{"compound": "MgZnSnO4", "space_group": "Imma", "method": "derived from HSE06, and from the Bethe-Salpeter equation (on r²SCAN's bands, from G0W0's gap), with any spin-orbit correction", "spin-orbit-corrected transition energy of the lowest dipole-allowed exciton [eV]": 4.45}